DFT results

When BaHfN4W (P2_1/m) is calculated with HSE06 hybrid DFT, the shortest nearest-neighbor distance is 1.783 Å.